AgAlSnTe₄ [I-4], n-type carriers by r2SCAN+SOC (remark: The undoped crystal's own electrons and holes change the coefficient by 10 μV/K or more up to 10¹⁹ per cm³ at 900 K, and the second set's often at heavier doping and lower temperature too. Those values hang on the gap, and on giving electrons and holes the same relaxation time. r2SCAN usually makes a gap too narrow. HSE06 gives these bands a gap of 0.96 eV) -> thermopower at 900 K for a doping level of 1e+18 cm⁻³ -214 μV/K, thermopower at 900 K for a doping level of 1e+19 cm⁻³ -338 μV/K, thermopower at 900 K for a doping level of 1e+20 cm⁻³ -180 μV/K, thermopower at 900 K for a doping level of 1e+21 cm⁻³ -90 μV/K
Mo2Al13 [P-1] by DFT (r2SCAN) -> calculated energy band gap 0.00 eV
BBe₂F₂NaO₃ [C2] by hybrid DFT (HSE06) -> ε_∞ 2.10, real part of the refractive index 1.45, birefringence magnitude 0.090, below-gap reflectance 0.033, high-frequency polarizability α_∞ 6.02 Å³ per formula unit
BaF₈Mo₂ [Immm], neutral V_F (site 1 of 3), 33-site supercell, all Δμ = 0 relative to the elemental phases by hybrid DFT (HSE06) (remark: not the ground state) -> defect formation energy 5.54 eV